DFT results

We ran r2SCAN on CaB6 (space group Pm-3m) and found that its mean vibrational frequency is 622 cm⁻¹, its Debye temperature Θ_D based on the mean phonon frequency ⟨ω⟩ is 1193 K, its widest gap in the phonon density of states is 156 cm⁻¹, its energy of zero-point lattice vibrations is 115.7 meV atom⁻¹ and its constant-volume specific heat (Cv, 298 K) is 0.881 J/g·K. Experimentally, CaB6 (Pm-3m) has a Debye temperature of 1085 K.
We ran G0W0 from r2SCAN on BaCa2Br6 (space group P-31m) and found that its calculated fundamental band gap from G₀W₀ is 7.43 eV.
When LuBiO4 (space group P2/c) is calculated with r2SCAN, the lowest zone-center optical phonon frequency (negative if imaginary) is 33.29 cm⁻¹.
We ran r2SCAN on Y3ScS6 (space group R-3) and found that its electric field gradient V_zz at Y is -4.96 ×10²¹ V/m² and its η_Q(Y) is 0.34.
We ran r2SCAN on Ca3Al2N4 (space group P21/c) and found that its shear modulus G is 75.2 GPa, its elastic modulus (E) is 185 GPa, its Poisson's ratio ν is 0.23, its crystal density is 3.13 g/cm³, its incompressibility K is 112 GPa and its universal anisotropy is 0.30. In the lab, Ca3Al2N4 (monoclinic, second polymorph) shows a density of 3.166 g/cm³ (single crystal, calculated from X-ray cell).
We ran r2SCAN on VCrAl (space group I4mm) and found that its effective density of states at the valence band edge at 300 K is 2.5e+20 per cm³, its separation of the two highest valence bands in the VBM spin channel is 0.44 eV and its energy separation between the spin-up and spin-down valence-band maxima is 0.33 eV.
We ran r2SCAN+rVV10 on FrSnSbTe3 (space group P21/m) and found that its 5s-projected electron count per Te site in the occupied bands is 1.8, its centre of gravity of the occupied Te 5s states with respect to the top of the valence band is -10.93 eV, its 5p-projected electron count per Te site in the occupied bands is 4.5 and its centre of gravity of the occupied Te 5p states with respect to the top of the valence band is -2.28 eV.
We ran r2SCAN + SOC on Cs(HF)(H2PO4) (space group Pbca) and found that its SOC-corrected r2SCAN band gap is 6.38 eV.
We ran r2SCAN-L on TiPtPdZn (space group I-4m2) (remark: doubtful: it includes the strain energy of another functional's geometry) and found that its E_form is -0.71 eV/atom.
When ScZrPd (space group P4mm) is calculated with r2SCAN, the μ_0M_s is 0.078 T and the spin polarisation at the Fermi level is 14 %.
When rhombohedral Ni3C (+2.4% biaxial strain parallel to (0001)) is calculated with r2SCAN, the lowest zone-center optical phonon frequency (negative if imaginary) is 122.5 cm⁻¹.
When conduction-band electrons in LaCuMg2S4 (space group Cmcm) is calculated with HSE06 + SOC, the peak thermoelectric power factor per relaxation time at 300 K is 2.6 ×10¹⁰ W/(m K² s), the peak thermoelectric power factor per relaxation time at 600 K is 7.5 ×10¹⁰ W/(m K² s) and the peak thermoelectric power factor per relaxation time at 900 K is 14 ×10¹⁰ W/(m K² s).
We ran r2SCAN+U+rVV10 on CuFeIBr3 (space group P1) and found that its average spin moment per Fe atom including induced moments is 5 μB.
When Ag2MgSiTe4 (space group I-42m) is calculated with r2SCAN, the shear modulus G is 14 GPa and the elastic modulus (E) is 38 GPa.
When Sr4NiTaO8 (space group Cmmm) is calculated with r2SCAN+U, the modulus of the tantalum nuclear quadrupole coupling e²Qq/h is 536 MHz and the position of the highest-frequency peak in the tantalum NQR spectrum is 115 MHz.
We ran r2SCAN on RaPtCm2O5 (space group P4/mbm) and found that its electron effective mass m_n* (density of states) is 14 m₀, its effective density of states at the conduction band edge at 300 K is 1.3e+21 per cm³, its energy distance to the next-lowest conduction band with the same spin orientation is 0.00 eV, its effective hole mass is 5.8 m₀, its effective hole mass for density of states calculations is 15 m₀ and its effective density of states at the valence band edge at 300 K is 1.4e+21 per cm³.